## NiCo3B4 (Pm, No. 6)
DFT-r2SCAN results
zz component of the Ni electric-field-gradient tensor in its principal axis system: 1.07 ×10²¹ V/m²
quadrupole asymmetry parameter for nickel: 0.29
Ni quadrupolar coupling constant CQ (absolute value): 4.19 MHz
highest pure quadrupole resonance frequency of nickel: 2.12 MHz

## CaPd4Ag8 (I4/mmm)
DFT-r2SCAN results
Im ε_inter at ħω = 3 eV: 8.5
Im ε_inter at ħω = 5 eV: 3.6

## Pt4Ge (Cmmm, No. 65)
DFT-r2SCAN results
net spin moment: 0.00 μB/atom

## Ti3Mg2O8 (P-1, No. 2)
PBE0 results
heat of formation: -3.12 eV atom⁻¹

## Li2MnSiO4 (Pnma)
r²SCAN+U results
separation of the two highest valence bands in the VBM spin channel: 0.00 eV

## Zn2Co3V (P4/mmm, No. 123)
DFT-PBEsol results
cell length a: 2.862 Å
unit cell dimension c: 8.286 Å
density: 8.770 g cm⁻³
mean nearest-neighbor separation: 2.424 Å

## BiLaNa2S4 (P2/m, No. 10)
r²SCAN+D4 results
remark: doubtful: it includes the strain energy of another functional's geometry
heat of formation: -1.57 eV atom⁻¹

## GaCu3BaS4 (P3_221, No. 154)
DFT-r2SCAN results
4p orbital population per Ga atom (occupied states): 1.7
3p orbital population per S atom (occupied states): 5.0
occupied S 3p band center relative to the valence band maximum: -3.77 eV

## NbZrHf2S8 (P-3m1, No. 164), P_S center (site 1 of 4), 1 in 24
PET-MAD-S 1.6 (machine-learned potential) results
remark: doubtful: it includes the strain energy of another functional's geometry
ΔE_sub: 2.71 eV

## antiperovskite Ca3BiN (Pm-3m), Bi vacancy
r²SCAN with HSE06 band edges results
remark: further charges may be stable
(2+/+) defect level above the top of the valence band: 0.13 eV
(2+/+) defect level below the bottom of the conduction band: 0.92 eV
(+/0) defect level above the top of the valence band: 1.04 eV
(+/0) defect level below the bottom of the conduction band: 0.01 eV

## (10-11) Ti7Cu4S16 surface (R3m, No. 160), terminated by S (out of 3 S), with Cu beneath
DFT-r2SCAN results
E_vac − EF: 5.78 eV

## MnTa4Ge (P4/mcc, No. 124)
DFT-r2SCAN results
Mn quadrupolar coupling constant CQ (absolute value): 12.1 MHz
highest pure quadrupole resonance frequency of manganese: 3.63 MHz
zz component of the Ge electric-field-gradient tensor in its principal axis system: 11.3 ×10²¹ V/m²
quadrupole asymmetry parameter for germanium: 0.00
Ge quadrupolar coupling constant CQ (absolute value): 53.6 MHz
highest pure quadrupole resonance frequency of germanium: 8.93 MHz